Simulation summary

Calculations on Al(001) on YOF(0001) (rhombohedral oxyfluoride structure) with r2SCAN+rVV10 yield an interface distance d_int of 2.19 Å.